{"compound": "monoclinic ZrO2", "space_group": "P21/c", "system": "Ge on Zr's site next to a vacancy of Zr", "method": "DFT-HSE06", "remark": "the host may rearrange around Ge_Zr–v_Zr(0); the host may rearrange around v_Zr(0); v_Zr can rearrange into a lower defect", "binding energy E_b (positive if bound) for Fermi level at the host's own trapped hole's level [eV]": 0.34, "binding energy E_b (positive if bound) for neutral defects [eV]": 0.75}
{"compound": "4H-SiC", "space_group": "P6_3mc", "system": "defect pair of Cl at the C position and Al at the Si position", "method": "DFT-r2SCAN", "binding energy E_b (positive if bound) for Al(Si)^{-} + Cl(C)^{3+} ⇌ (Al(Si)–Cl(C))^{2+} [eV]": 1.97, "binding energy E_b (positive if bound) for Al(Si)^{-} + Cl(C)^{2+} ⇌ (Al(Si)–Cl(C))^{+} [eV]": 1.60, "binding energy E_b (positive if bound) for Al(Si)^{-} + Cl(C)^{+} ⇌ (Al(Si)–Cl(C))^{0} [eV]": 1.31, "binding energy E_b (positive if bound) for Al(Si)^{-} + Cl(C)^{0} ⇌ (Al(Si)–Cl(C))^{-} [eV]": 0.91, "binding energy E_b (positive if bound) for Al(Si)^{-} + Cl(C)^{-} ⇌ (Al(Si)–Cl(C))^{2-} [eV]": 0.62}
{"compound": "GaN", "system": "defect pair of a missing N atom and P at the N position", "method": "DFT-HSE06", "binding energy E_b (positive if bound) for P(N)^{0} + V(N)^{3+} ⇌ (P(N)–V(N))^{3+} [eV]": 0.29, "binding energy E_b (positive if bound) for P(N)^{0} + V(N)^{+} ⇌ (P(N)–V(N))^{+} [eV]": 0.30, "binding energy E_b (positive if bound) for P(N)^{0} + V(N)^{0} ⇌ (P(N)–V(N))^{0} [eV]": 0.68, "binding energy E_b (positive if bound) for P(N)^{0} + V(N)^{-} ⇌ (P(N)–V(N))^{-} [eV]": 1.03}
{"compound": "corundum (Al2O3)", "system": "defect pair of a missing Al atom and Cl at the O position", "method": "DFT-r2SCAN", "remark": "Cl_O–v_Al can rearrange into a lower defect; v_Al can rearrange into a lower defect", "binding energy E_b (positive if bound) for Cl(O)^{+} + V(Al)^{0} ⇌ (Cl(O)–V(Al))^{+} [eV]": 2.97, "binding energy E_b (positive if bound) for Cl(O)^{+} + V(Al)^{-} ⇌ (Cl(O)–V(Al))^{0} [eV]": 3.12, "binding energy E_b (positive if bound) for Cl(O)^{+} + V(Al)^{2-} ⇌ (Cl(O)–V(Al))^{-} [eV]": 3.12, "binding energy E_b (positive if bound) for Cl(O)^{+} + V(Al)^{3-} ⇌ (Cl(O)–V(Al))^{2-} [eV]": 3.00}
{"compound": "CdTe", "system": "defect pair of a missing Cd atom and P at the Te position", "method": "DFT-HSE06", "remark": "P_Te–v_Cd can rearrange into a lower defect", "binding energy E_b (positive if bound) for P(Te)^{-} + V(Cd)^{-} ⇌ (P(Te)–V(Cd))^{2-} [eV]": 0.01}
{"compound": "MgO", "space_group": "Fm-3m", "system": "Al on Mg's site next to Sc on Mg's site", "method": "PBE0", "binding energy E_b (positive if bound) for Al(Mg)^{+} + Sc(Mg)^{+} ⇌ (Al(Mg)–Sc(Mg))^{2+} [eV]": -0.45, "binding energy E_b (positive if bound) for Al(Mg)^{+} + Sc(Mg)^{0} ⇌ (Al(Mg)–Sc(Mg))^{+} [eV]": 0.05}
{"compound": "h-BN", "space_group": "P63/mmc", "system": "Al on B's site next to B on N's site", "method": "DFT-HSE06", "binding energy E_b (positive if bound) for E_F = E_v + E_g/2 [eV]": 0.71, "binding energy E_b (positive if bound) for neutral defects [eV]": 0.71}
{"compound": "A-La2O3", "system": "defect pair of N at the O position and Ge at the La position", "method": "PBE0", "remark": "Ge_La–N_O(+5) may not be converged; N_O(+4) may not be converged", "binding energy E_b (positive if bound) for Ge(La)^{+} + N(O)^{4+} ⇌ (Ge(La)–N(O))^{5+} [eV]": 0.60}
{"compound": "baddeleyite-type HfO2", "system": "defect pair of a missing Hf atom and W at the Hf position", "method": "DFT-r2SCAN", "remark": "the host may rearrange around W_Hf–v_Hf(+1); W_Hf–v_Hf can rearrange into a lower defect; the host may rearrange around v_Hf(-1)", "binding energy E_b (positive if bound) for W(Hf)^{2+} + V(Hf)^{-} ⇌ (W(Hf)–V(Hf))^{+} [eV]": 0.91}
{"compound": "ZnSe", "system": "defect pair of a missing Se atom and N at the Se position", "method": "DFT-HSE06", "binding energy E_b (positive if bound) for N(Se)^{-} + V(Se)^{2+} ⇌ (N(Se)–V(Se))^{+} [eV]": 0.87, "binding energy E_b (positive if bound) for N(Se)^{-} + V(Se)^{0} ⇌ (N(Se)–V(Se))^{-} [eV]": 0.30}
{"compound": "GaSb", "system": "defect pair of Zn at the Ga position and Zn at the Ga position", "method": "DFT-r2SCAN", "binding energy E_b (positive if bound) for Zn(Ga)^{-} + Zn(Ga)^{-} ⇌ (Zn(Ga)–Zn(Ga))^{2-} [eV]": -0.22}
{"compound": "rutile SnO2", "space_group": "P42/mnm", "system": "Ga on Sn's site next to Ga on Sn's site", "method": "DFT-HSE06", "binding energy E_b (positive if bound) for Ga(Sn)^{0} + Ga(Sn)^{0} ⇌ (Ga(Sn)–Ga(Sn))^{0} [eV]": 0.34, "binding energy E_b (positive if bound) for Ga(Sn)^{-} + Ga(Sn)^{0} ⇌ (Ga(Sn)–Ga(Sn))^{-} [eV]": 0.38, "binding energy E_b (positive if bound) for Ga(Sn)^{-} + Ga(Sn)^{-} ⇌ (Ga(Sn)–Ga(Sn))^{2-} [eV]": -0.38}
{"compound": "rutile TiO2", "space_group": "P4_2/mnm", "system": "defect pair of a missing O atom and Nb at the Ti position", "method": "DFT-HSE06", "remark": "sensitive to the host's soft mode; Nb_Ti–v_O(+3) may not be converged", "binding energy E_b (positive if bound) for Fermi level at the host's own trapped hole's level [eV]": -0.22, "binding energy E_b (positive if bound) for E_F = E_v + E_g/2 [eV]": -0.22}
{"compound": "alpha-quartz GeO2", "system": "defect pair of Si at the Ge position and N at the O position", "method": "PBE0", "remark": "the host may rearrange around N_O–Si_Ge(+2); the host may rearrange around N_O(+2)", "binding energy E_b (positive if bound) for N(O)^{2+} + Si(Ge)^{0} ⇌ (N(O)–Si(Ge))^{2+} [eV]": -0.17}
{"compound": "HfZrO4", "space_group": "Pc", "system": "defect pair of a H interstitial and Ti at the Hf position, chemically ordered alloy", "method": "DFT-r2SCAN", "binding energy E_b (positive if bound) for Ti(Hf)^{+} + H(i)^{+} ⇌ (Ti(Hf)–H(i))^{2+} [eV]": 0.10, "binding energy E_b (positive if bound) for Ti(Hf)^{0} + H(i)^{+} ⇌ (Ti(Hf)–H(i))^{+} [eV]": 0.15, "binding energy E_b (positive if bound) for Ti(Hf)^{-} + H(i)^{+} ⇌ (Ti(Hf)–H(i))^{0} [eV]": 0.49, "binding energy E_b (positive if bound) for Ti(Hf)^{-} + H(i)^{-} ⇌ (Ti(Hf)–H(i))^{2-} [eV]": 0.02, "binding energy E_b (positive if bound) for Ti(Hf)^{2-} + H(i)^{-} ⇌ (Ti(Hf)–H(i))^{3-} [eV]": -0.04}
{"compound": "rhombohedral LaAlO3", "space_group": "R-3c", "system": "N on O's site next to a vacancy of O", "method": "DFT-HSE06", "binding energy E_b (positive if bound) for N(O)^{+} + V(O)^{2+} ⇌ (N(O)–V(O))^{3+} [eV]": 0.37, "binding energy E_b (positive if bound) for N(O)^{0} + V(O)^{2+} ⇌ (N(O)–V(O))^{2+} [eV]": 0.39, "binding energy E_b (positive if bound) for N(O)^{-} + V(O)^{2+} ⇌ (N(O)–V(O))^{+} [eV]": 0.58, "binding energy E_b (positive if bound) for N(O)^{-} + V(O)^{+} ⇌ (N(O)–V(O))^{0} [eV]": 0.36, "binding energy E_b (positive if bound) for N(O)^{-} + V(O)^{0} ⇌ (N(O)–V(O))^{-} [eV]": 0.18}
{"compound": "alpha-quartz SiO2", "space_group": "P3221", "system": "C on O's site next to Hf on Si's site", "method": "DFT-HSE06", "remark": "C_O–Hf_Si(+2) may not be converged; the host may rearrange around C_O–Hf_Si(+2)", "binding energy E_b (positive if bound) for C(O)^{2+} + Hf(Si)^{0} ⇌ (C(O)–Hf(Si))^{2+} [eV]": 1.14}
{"compound": "bixbyite In2O3", "space_group": "Ia-3", "system": "C on O's site next to Sn on In's site", "method": "DFT-r2SCAN", "remark": "C_O–Sn_In(+7) has rearranged away from the named sites; C_O–Sn_In(+7) may not be converged; C_O(+6) may not be converged", "binding energy E_b (positive if bound) for C(O)^{6+} + Sn(In)^{+} ⇌ (C(O)–Sn(In))^{7+} [eV]": -2.39}
{"compound": "InP", "system": "defect pair of S at the P position and S at the P position", "method": "DFT-HSE06", "binding energy E_b (positive if bound) for p-type limit, E_F = E_v [eV]": -0.28, "binding energy E_b (positive if bound) for E_F = E_v + E_g/2 [eV]": -0.28, "binding energy E_b (positive if bound) for n-type limit, E_F = E_c [eV]": -0.28, "binding energy E_b (positive if bound) for neutral defects [eV]": -0.28}
{"compound": "beta-Ga2O3", "space_group": "C2/m", "system": "defect pair of a H interstitial and a missing Ga atom", "method": "DFT-r2SCAN", "remark": "v_Ga–H_i can rearrange into a lower defect; v_Ga can rearrange into a lower defect", "binding energy E_b (positive if bound) for V(Ga)^{3-} + H(i)^{+} ⇌ (V(Ga)–H(i))^{2-} [eV]": 2.30}
{"compound": "InGaZnO4", "space_group": "P2/m", "system": "defect pair of N at the O position and Li at the Zn position, chemically ordered alloy", "method": "DFT-r2SCAN", "binding energy E_b (positive if bound) for Li(Zn)^{-} + N(O)^{0} ⇌ (Li(Zn)–N(O))^{-} [eV]": 0.01, "binding energy E_b (positive if bound) for Li(Zn)^{-} + N(O)^{-} ⇌ (Li(Zn)–N(O))^{2-} [eV]": -0.70}
{"compound": "GaAs", "system": "defect pair of In at the Ga position and In at the Ga position", "method": "DFT-r2SCAN", "binding energy E_b (positive if bound) for In(Ga)^{0} + In(Ga)^{0} ⇌ (In(Ga)–In(Ga))^{0} [eV]": -0.02}
{"compound": "Si", "system": "defect pair of Se on a lattice site and Se on a lattice site", "method": "DFT-HSE06", "binding energy E_b (positive if bound) for Se(Si)^{+} + Se(Si)^{+} ⇌ (Se(Si)–Se(Si))^{2+} [eV]": 1.67, "binding energy E_b (positive if bound) for Se(Si)^{0} + Se(Si)^{+} ⇌ (Se(Si)–Se(Si))^{+} [eV]": 1.81, "binding energy E_b (positive if bound) for Se(Si)^{0} + Se(Si)^{0} ⇌ (Se(Si)–Se(Si))^{0} [eV]": 1.71}
{"compound": "AlN", "system": "defect pair of Zn at the Al position and Si at the Al position", "method": "DFT-HSE06", "binding energy E_b (positive if bound) for Si(Al)^{+} + Zn(Al)^{0} ⇌ (Si(Al)–Zn(Al))^{+} [eV]": 0.18, "binding energy E_b (positive if bound) for Si(Al)^{+} + Zn(Al)^{-} ⇌ (Si(Al)–Zn(Al))^{0} [eV]": 0.65}